DFT results

ZnMnGa4S8 in P-4 by r²SCAN -> net magnetic moment 0.0 μB per atom
RbTlAl2O4 in Pmn21 by r²SCAN -> net magnetic moment 0.0 μB per atom
CoAg3Cu2 in P3m1, (11-20) surface plane, 6.8 Å film by BEEF-vdW -> net magnetic moment 0.3 μB per atom
CuPuH2Cl8 in P-1 by r²SCAN+rVV10 -> net magnetic moment 0.2 μB per atom
rock-salt ZrS by r²SCAN -> net magnetic moment 0.0 μB per atom
BaMnSO in P21/m by r²SCAN -> net magnetic moment 0.0 μB per atom
Lu3V8SiO24 in P1 by HSE -> net magnetic moment 0.0 μB per atom
LiFeF3 in P21/m by r²SCAN+U -> net magnetic moment 0.0 μB per atom
GaAl2N3 in Cmc21 by r²SCAN -> net magnetic moment 0.0 μB per atom
Ga7SbSi8O28 in P1 by r²SCAN -> net magnetic moment 0.0 μB per atom
Tb3ScS6 in Ia-3 by r²SCAN (remark: 4f moments left out) -> net magnetic moment 0.0 μB per atom
NbCr2P in Cmcm by r²SCAN -> net magnetic moment 0.0 μB per atom
Pt2ThSe4 in I41/a by r²SCAN+rVV10 -> net magnetic moment 0.0 μB per atom
Co3Zn2Ge2 in R-3m by r²SCAN -> net magnetic moment 0.0 μB per atom
Ag4Fe2Sn2Se7S in Pm by OFR2 -> net magnetic moment 0.0 μB per atom
TaCo2Cu in P4/mmm by r²SCAN -> net magnetic moment 0.0 μB per atom
pyrochlore Y2Ru2O7, -1.5% uniaxial strain along [001], other dimensions held by HSE (remark: doubtful: the cells may be in different spin or electronic states, so their differences needn't come from the stated change) -> net magnetic moment 0.0 μB per atom
Fe3InO6 in Pc by r²SCAN -> net magnetic moment 0.0 μB per atom
YInS3 in P21/m by r²SCAN+rVV10 -> net magnetic moment 0.0 μB per atom
TlAg2RuCl6 in R-3 by r²SCAN+rVV10 -> net magnetic moment 0.0 μB per atom
Mn3CoP2 in Pmc21 by r²SCAN -> net magnetic moment 0.0 μB per atom
Eu2O3 in C2/m by r²SCAN -> net magnetic moment 2.4 μB per atom
Ba3La2Ge2Te4 in R3m by r²SCAN+rVV10 -> net magnetic moment 0.0 μB per atom
CaPdIn4 in Cmcm by r²SCAN -> net magnetic moment 0.0 μB per atom